- orthorhombic Fe-Ni-Zn compound FeNi2Zn in Cmmm, #65: DFT-r2SCAN convex hull distance ΔE_hull 53 meV per atom, crystal binding energy relative to isolated atoms 3.99 eV/atom, D(EF) 0.46 per eV per atom, γ_bare 4.36 mJ/(mol K²), ρ_calc 8.59 g/cm^3
- monoclinic Ni-Au-Cu-Sn compound NiAu2CuSn4 in C2/m, #12: PBEsol+DMFT Sommerfeld coefficient γ 6.600 mJ/(mol K²)
- melt-quenched amorphous aluminum germanium tellurium oxide (Al0.32Ge0.07Te0.61O1.84): r2SCAN+rVV10 (remark: a learned potential made the glass) vibrational entropy S_vib at 300 K 2.53 k_B per atom, zero-point energy 71.4 meV per atom
- Zr2RhZn in Amm2: DFT-r2SCAN convex hull distance ΔE_hull 48 meV per atom, crystal binding energy relative to isolated atoms 5.12 eV/atom, D(EF) 0.70 per eV per atom, γ_bare 6.64 mJ/(mol K²), ρ_calc 7.87 g/cm^3
- Lu3HgN in Pm-3m: DFT-r2SCAN convex hull distance ΔE_hull 16 meV per atom, crystal binding energy relative to isolated atoms 4.75 eV/atom, D(EF) 0.09 per eV per atom, γ_bare 1.05 mJ/(mol K²), ρ_calc 12.31 g/cm^3, ΔEf with SOC -1.137 eV/atom
- triclinic Ag7MnF12 (silver manganese fluoride) in P-1, #2: r2SCAN+U convex hull distance ΔE_hull 25 meV per atom, D(EF) 0.13 per eV per atom, γ_bare 6.0 mJ/(mol K²), ρ_calc 6.28 g/cm^3
- La5Pb3Se in P63/mcm: DFT-r2SCAN convex hull distance ΔE_hull 0.0 meV per atom, crystal binding energy relative to isolated atoms 4.58 eV/atom, D(EF) 0.47 per eV per atom, γ_bare 9.99 mJ/(mol K²), ρ_calc 7.83 g/cm^3, ΔEf with SOC -1.194 eV/atom
- tetragonal Pt-Nb-Al compound Pt2NbAl in P4/mmm, #123: DFT-r2SCAN convex hull distance ΔE_hull 31 meV per atom, crystal binding energy relative to isolated atoms 6.22 eV/atom, D(EF) 0.59 per eV per atom, γ_bare 5.56 mJ/(mol K²), ρ_calc 13.91 g/cm^3, ΔEf with SOC -0.857 eV/atom
- monoclinic Nb-Ru-Ga compound Nb5Ru6Ga in C2/m, #12: DFT-r2SCAN convex hull distance ΔE_hull 60 meV per atom, crystal binding energy relative to isolated atoms 6.41 eV/atom, D(EF) 0.72 per eV per atom, γ_bare 20.3 mJ/(mol K²), ρ_calc 10.26 g/cm^3
- triclinic Na2Ni2USe4 (sodium nickel uranium selenide) in P-1, #2: DFT-r2SCAN convex hull distance ΔE_hull 81 meV per atom, crystal binding energy relative to isolated atoms 4.05 eV/atom, D(EF) 0.27 per eV per atom, γ_bare 5.67 mJ/(mol K²), ρ_calc 6.02 g/cm^3, ΔEf with SOC -1.046 eV/atom
- tetragonal Ta-Pd-Al compound TaPdAl in I4mm, #107: DFT-r2SCAN convex hull distance ΔE_hull 64 meV per atom, crystal binding energy relative to isolated atoms 5.77 eV/atom, D(EF) 0.35 per eV per atom, γ_bare 2.52 mJ/(mol K²), ρ_calc 11.29 g/cm^3, ΔEf with SOC -0.553 eV/atom
- orthorhombic CsP7 (cesium phosphide) in Pbcm, #57: r2SCAN+rVV10 phonon entropy at 50 K 40.8 J/(mol K), phonon entropy at 100 K 89.6 J/(mol K), phonon entropy at 200 K 172.0 J/(mol K), phonon entropy at 298 K 235.2 J/(mol K), phonon entropy at 600 K 363.2 J/(mol K), phonon entropy at 1000 K 462.4 J/(mol K)
- tetragonal AlPO4 in I-4, #82: PET-OMAD-S (machine-learned potential) absolute entropy at 298.15 K 98.34 J/(mol K); vs lab value: AlPO4 (phase not stated): standard entropy 90.8 J/(mol K) (single crystal, 298 K)
- monoclinic Pd-Pt-Bi compound Pd4Pt2Bi in C2/m, #12: DFT-r2SCAN convex hull distance ΔE_hull 16 meV per atom, crystal binding energy relative to isolated atoms 4.43 eV/atom, D(EF) 0.89 per eV per atom, γ_bare 14.77 mJ/(mol K²), ρ_calc 14.97 g/cm^3, ΔEf with SOC -0.099 eV/atom
- orthorhombic SrNiZrS3 (strontium nickel zirconium sulfide) in Cmcm, #63: DFT-r2SCAN convex hull distance ΔE_hull 4 meV per atom, crystal binding energy relative to isolated atoms 5.24 eV/atom, D(EF) 0.12 per eV per atom, γ_bare 1.68 mJ/(mol K²), ρ_calc 4.76 g/cm^3
- LaFeCoGe2 in I-4m2: DFT-r2SCAN convex hull distance ΔE_hull 79 meV per atom, crystal binding energy relative to isolated atoms 4.69 eV/atom, D(EF) 0.51 per eV per atom, γ_bare 6.00 mJ/(mol K²), ρ_calc 7.40 g/cm^3
- triclinic CuTa2O6 (copper tantalum oxide) in P-1, #2: DFT-r2SCAN constant-volume heat capacity (Cv, 50 K) 27.9 J/(mol K), constant-volume heat capacity (Cv, 100 K) 72.0 J/(mol K), constant-volume heat capacity (Cv, 200 K) 134.1 J/(mol K), constant-volume heat capacity (Cv, 298 K) 167.4 J/(mol K), constant-volume heat capacity (Cv, 600 K) 205.2 J/(mol K), constant-volume heat capacity (Cv, 1000 K) 216.9 J/(mol K)
- monoclinic Au-Al compound Au5Al3 in Cm, #8: DFT-r2SCAN convex hull distance ΔE_hull 54 meV per atom, crystal binding energy relative to isolated atoms 3.79 eV/atom, D(EF) 0.21 per eV per atom, γ_bare 4.00 mJ/(mol K²), ρ_calc 12.56 g/cm^3, ΔEf with SOC -0.320 eV/atom
- Pt in Fm-3m: r2SCAN, harmonic harmonic vibrational entropy at 298 K from r2SCAN 41.5 J/(mol K), frequency of the most unstable phonon mode from r2SCAN (negative, or 0 if all modes are stable) 0 cm-1, average phonon frequency (r2SCAN) 117 cm-1, zero-point energy (ZPE) calculated with r2SCAN 21.7 meV per atom, ω_max (r2SCAN) 192 cm-1, lowest cell-doubling phonon frequency (r2SCAN, negative if imaginary) 93 cm-1; vs lab value: standard entropy 41.5 J/(mol K) (fcc, 298 K)
- cubic Sr2Si in Fm-3m, #225: DFT-PBEsol wavenumber of the lowest-lying optical phonon at the Brillouin zone centre (negative if imaginary) 119.9 cm-1, mean linear expansion coefficient α at 300 K 14.32 10⁻⁶/K, average Grüneisen parameter at 300 K 1.195, CP(T = 300 K) 73.35 J/(mol K), absolute entropy at 298.15 K 121.77 J/(mol K)
- Hf3Rh4As4 in Pm: DFT-r2SCAN convex hull distance ΔE_hull 88 meV per atom, crystal binding energy relative to isolated atoms 5.65 eV/atom, D(EF) 0.68 per eV per atom, γ_bare 17.6 mJ/(mol K²), ρ_calc 10.92 g/cm^3, ΔEf with SOC -0.888 eV/atom
- monoclinic ordered Al0.5In0.5P in Cm, #8: DFT-PBEsol mean linear expansion coefficient α at 300 K 3.027 10⁻⁶/K, average Grüneisen parameter at 300 K 0.436, CP(T = 300 K) 43.42 J/(mol K), absolute entropy at 298.15 K 54.00 J/(mol K)
- K2NiF4-type FeK2F4: r2SCAN+U constant-volume heat capacity (Cv, 50 K) 48.3 J/(mol K), constant-volume heat capacity (Cv, 100 K) 101.5 J/(mol K), constant-volume heat capacity (Cv, 200 K) 144.2 J/(mol K), constant-volume heat capacity (Cv, 298 K) 158.9 J/(mol K), constant-volume heat capacity (Cv, 600 K) 170.1 J/(mol K), constant-volume heat capacity (Cv, 1000 K) 172.9 J/(mol K)
- cubic MoN (molybdenum nitride) in Pm-3m, #221: DFT-r2SCAN convex hull distance ΔE_hull 102 meV per atom, crystal binding energy relative to isolated atoms 5.65 eV/atom, D(EF) 0.38 per eV per atom, γ_bare 1.82 mJ/(mol K²), ρ_calc 7.98 g/cm^3; vs lab value: MoN (hexagonal): density 9.2 g/cm³ (298 K)
- monoclinic ordered Zr0.5Ti2.5N2 in C2/m, #12: DFT-r2SCAN convex hull distance ΔE_hull 85 meV per atom, crystal binding energy relative to isolated atoms 6.41 eV/atom, D(EF) 0.50 per eV per atom, γ_bare 5.90 mJ/(mol K²), ρ_calc 5.39 g/cm^3
- rhombohedral Zr-Ir-Co compound Zr2IrCo3 in R-3m, #166: PBEsol+DMFT Sommerfeld coefficient γ 24.414 mJ/(mol K²)
- orthorhombic Li2B3O4F3 in P212121, #19: DFT-r2SCAN constant-volume heat capacity (Cv, 50 K) 29 J/(mol K), constant-volume heat capacity (Cv, 100 K) 64 J/(mol K), constant-volume heat capacity (Cv, 200 K) 127 J/(mol K), constant-volume heat capacity (Cv, 298 K) 174 J/(mol K), constant-volume heat capacity (Cv, 600 K) 247 J/(mol K), constant-volume heat capacity (Cv, 1000 K) 277 J/(mol K)
- orthorhombic W-Pt-Ni compound WPt2Ni in Pmmm, #47: PBEsol+DMFT Sommerfeld coefficient γ 8.120 mJ/(mol K²)
- trigonal GaBaTeO6 in P-31c, #163: DFT-r2SCAN convex hull distance ΔE_hull 118 meV per atom, crystal binding energy relative to isolated atoms 4.45 eV/atom, D(EF) 0.69 per eV per atom, γ_bare 14.76 mJ/(mol K²), ρ_calc 5.29 g/cm^3, ΔEf with SOC -1.755 eV/atom
- AgZn2AlSe4 in I-42m: DFT-r2SCAN phonon entropy at 50 K 45.6 J/(mol K), phonon entropy at 100 K 115.2 J/(mol K), phonon entropy at 200 K 221.6 J/(mol K), phonon entropy at 298 K 294.4 J/(mol K), phonon entropy at 600 K 428.8 J/(mol K), phonon entropy at 1000 K 529.6 J/(mol K)
- monoclinic Co-Ag-Cu compound Co3Ag2Cu2 in Cm, #8, at a pressure of 15 GPa: PBEsol+DMFT Sommerfeld coefficient γ 86.52 mJ/(mol K²)
- orthorhombic V-Mo-Al compound V12MoAl3 in Pmmm, #47: DFT-r2SCAN convex hull distance ΔE_hull 90 meV per atom, crystal binding energy relative to isolated atoms 4.67 eV/atom, D(EF) 1.17 per eV per atom, γ_bare 44.2 mJ/(mol K²), ρ_calc 5.96 g/cm^3